First-principles data

[optB88-vdW] AlBNP in P3m1: average DOS within approximately ±0.4 eV of the Fermi level = 0.147 states/eV per atom
[r2SCAN + SOC] lanthanum diselenide (LaSe2) in P21/c (remark: The undoped crystal's own electrons and holes change the coefficient by 10 μV/K or more up to 10¹⁸ per cm³ at 600 K and up to 10¹⁹ at 900 K, and the second set's often at heavier doping and lower temperature too. Those values hang on the gap, and on giving electrons and holes the same relaxation time. r2SCAN usually makes a gap too narrow. HSE06 gives these bands a gap of 0.66 eV): intrinsic conductivity per relaxation time σ/τ at 300 K along the least conductive axis = 0.00012 ×10¹⁸ per Ω m s, intrinsic conductivity per relaxation time σ/τ at 600 K along the least conductive axis = 0.027 ×10¹⁸ per Ω m s, intrinsic conductivity per relaxation time σ/τ at 900 K along the least conductive axis = 0.20 ×10¹⁸ per Ω m s